Calculated properties

The (111) surface of NiCu2Zn (P4/mmm) was studied in PET-MAD (on structures that it relaxed, not DFT), where its dissociative adsorption barrier of gas-phase H2 (MLIP, on MLIP-relaxed structures) equals 0.00 eV and its MLIP activation barrier Ea for dissociation of adsorbed H2 at MLIP-optimized geometries equals 0.04 eV.